DFT results

We ran r2SCAN+U on KBa2V2F11 in C2/m and found that its 3p-projected electron count per K site in the occupied bands is 6.0, its occupied K 3p band center relative to the valence band maximum is -12.93 eV, its 5p-projected electron count per Ba site in the occupied bands is 5.9, its occupied Ba 5p band center relative to the valence band maximum is -11.88 eV, its 3d-projected electron count per V site in the occupied bands is 3.0 and its occupied V 3d band center relative to the valence band maximum is -2.38 eV. We ran DFT-r2SCAN on Ti₆Bi₂As in P6̄2m and found that its 4s-projected electron count per As site in the occupied bands is 1.5, its centroid of the occupied As 4s PDOS (EF = 0) is -12.44 eV, its 4p-projected electron count per As site in the occupied bands is 3.8 and its centroid of the occupied As 4p PDOS (EF = 0) is -4.64 eV. We ran DFT-r2SCAN on MnRuRhGa in F-43m and found that its 4s-projected electron count per Ga site in the occupied bands is 1.2, its centroid of the occupied Ga 4s PDOS (EF = 0) is -7.30 eV, its 4p-projected electron count per Ga site in the occupied bands is 2.3 and its centroid of the occupied Ga 4p PDOS (EF = 0) is -3.80 eV. We ran DFT-r2SCAN on K₂GdF₅ in Pnma and found that its 2p-projected electron count per F site in the occupied bands is 5.7 and its occupied F 2p band center relative to the valence band maximum is -1.30 eV. When PmBiO4 in C2/c is calculated with DFT-r2SCAN, the 5d-projected electron count per Pm site in the occupied bands is 1.1, the occupied Pm 5d band center relative to the valence band maximum is -2.28 eV, the 6s-projected electron count per Bi site in the occupied bands is 1.1, the occupied Bi 6s band center relative to the valence band maximum is -8.50 eV, the 6p-projected electron count per Bi site in the occupied bands is 1.1 and the occupied Bi 6p band center relative to the valence band maximum is -3.73 eV. When Ba₃Sr₄(BO₃)₃F₅ in P6₃mc is calculated with DFT-r2SCAN, the 5p-projected electron count per Ba site in the occupied bands is 5.9, the occupied Ba 5p band center relative to the valence band maximum is -10.89 eV, the 2p-projected electron count per B site in the occupied bands is 1.1, the occupied B 2p band center relative to the valence band maximum is -3.83 eV, the 2p-projected electron count per O site in the occupied bands is 5.1 and the occupied O 2p band center relative to the valence band maximum is -2.15 eV. We ran DFT-r2SCAN on kesterite-type CZGeSe and found that its 3d-projected electron count per Cu site in the occupied bands is 9.8, its occupied Cu 3d band center relative to the valence band maximum is -1.99 eV, its 3d-projected electron count per Zn site in the occupied bands is 10, its occupied Zn 3d band center relative to the valence band maximum is -7.43 eV, its 4s-projected electron count per Ge site in the occupied bands is 1.4 and its occupied Ge 4s band center relative to the valence band maximum is -10.14 eV. When PdCuSb₂ in P3̄m1 is calculated with DFT-r2SCAN, the 4d-projected electron count per Pd site in the occupied bands is 9.3, the centroid of the occupied Pd 4d PDOS (EF = 0) is -3.75 eV, the 3d-projected electron count per Cu site in the occupied bands is 9.7, the centroid of the occupied Cu 3d PDOS (EF = 0) is -3.27 eV, the 5s-projected electron count per Sb site in the occupied bands is 1.8 and the centroid of the occupied Sb 5s PDOS (EF = 0) is -9.41 eV. When HfMn₃B₂ in P6/mmm is calculated with DFT-r2SCAN, the 5d-projected electron count per Hf site in the occupied bands is 3.0, the centroid of the occupied Hf 5d PDOS (EF = 0) is -2.55 eV, the 3d-projected electron count per Mn site in the occupied bands is 5.8, the centroid of the occupied Mn 3d PDOS (EF = 0) is -2.41 eV, the 2p-projected electron count per B site in the occupied bands is 2.7 and the centroid of the occupied B 2p PDOS (EF = 0) is -3.69 eV. We ran r2SCAN+rVV10 on C6H12N6O9Pb in P-1 and found that its 6s-projected electron count per Pb site in the occupied bands is 1.9, its occupied Pb 6s band center relative to the valence band maximum is -5.12 eV, its 6p-projected electron count per Pb site in the occupied bands is 0.9, its occupied Pb 6p band center relative to the valence band maximum is -3.90 eV, its 2p-projected electron count per C site in the occupied bands is 2.4 and its occupied C 2p band center relative to the valence band maximum is -5.88 eV. When Y4N3 in I4/mmm is calculated with DFT-r2SCAN, the 4d-projected electron count per Y site in the occupied bands is 1.6, the centroid of the occupied Y 4d PDOS (EF = 0) is -2.87 eV, the 2p-projected electron count per N site in the occupied bands is 4.2 and the centroid of the occupied N 2p PDOS (EF = 0) is -3.52 eV. When CrPdPt6 in P4/mmm is calculated with DFT-r2SCAN, the 3d-projected electron count per Cr site in the occupied bands is 4.8, the centroid of the occupied Cr 3d PDOS (EF = 0) is -2.28 eV, the 4d-projected electron count per Pd site in the occupied bands is 9.3, the centroid of the occupied Pd 4d PDOS (EF = 0) is -2.74 eV, the 5d-projected electron count per Pt site in the occupied bands is 8.9 and the centroid of the occupied Pt 5d PDOS (EF = 0) is -3.51 eV. When Sc₃MoRu₄ in R3̄m is calculated with DFT-r2SCAN, the 3d-projected electron count per Sc site in the occupied bands is 1.8, the centroid of the occupied Sc 3d PDOS (EF = 0) is -2.16 eV, the 4d-projected electron count per Mo site in the occupied bands is 5.0, the centroid of the occupied Mo 4d PDOS (EF = 0) is -3.15 eV, the 4d-projected electron count per Ru site in the occupied bands is 7.4 and the centroid of the occupied Ru 4d PDOS (EF = 0) is -2.32 eV. We ran DFT-r2SCAN on V₃Sb₂S₆ in P6₃/mcm and found that its 5s-projected electron count per Sb site in the occupied bands is 1.9, its centroid of the occupied Sb 5s PDOS (EF = 0) is -9.03 eV, its 5p-projected electron count per Sb site in the occupied bands is 2.8, its centroid of the occupied Sb 5p PDOS (EF = 0) is -3.19 eV, its 3d-projected electron count per V site in the occupied bands is 3.9 and its centroid of the occupied V 3d PDOS (EF = 0) is -2.46 eV. When PbAuF₄ in P1̄ is calculated with r2SCAN+rVV10, the 6s-projected electron count per Pb site in the occupied bands is 1.9, the occupied Pb 6s band center relative to the valence band maximum is -4.27 eV, the 6p-projected electron count per Pb site in the occupied bands is 0.7, the occupied Pb 6p band center relative to the valence band maximum is -3.32 eV, the 5d-projected electron count per Au site in the occupied bands is 9.0 and the occupied Au 5d band center relative to the valence band maximum is -3.06 eV. When AgCuNpCl₆ in P3̄1c is calculated with r2SCAN+U+rVV10, the 4d-projected electron count per Ag site in the occupied bands is 9.9, the occupied Ag 4d band center relative to the valence band maximum is -2.35 eV, the 3d-projected electron count per Cu site in the occupied bands is 9.9, the occupied Cu 3d band center relative to the valence band maximum is -1.27 eV, the 6d-projected electron count per Np site in the occupied bands is 2.1 and the 5f-projected electron count per Np site in the occupied bands is 3.9. When KHC3O2 in P21/c is calculated with DFT-r2SCAN, the 3p-projected electron count per K site in the occupied bands is 6.0, the occupied K 3p band center relative to the valence band maximum is -12.17 eV, the 1s-projected electron count per H site in the occupied bands is 0.7, the occupied H 1s band center relative to the valence band maximum is -5.90 eV, the 2p-projected electron count per C site in the occupied bands is 2.5 and the occupied C 2p band center relative to the valence band maximum is -5.30 eV. When O3-sodium cobalt oxide in R3̄m is calculated with r2SCAN+U, the 3d-projected electron count per Co site in the occupied bands is 7.2, the occupied Co 3d band center relative to the valence band maximum is -1.92 eV, the 2p-projected electron count per O site in the occupied bands is 5.1 and the occupied O 2p band center relative to the valence band maximum is -3.11 eV. We ran DFT-r2SCAN on Y₂MnGa₁₀ in I4/mmm and found that its 4p-projected electron count per Ga site in the occupied bands is 2.2 and its centroid of the occupied Ga 4p PDOS (EF = 0) is -4.04 eV.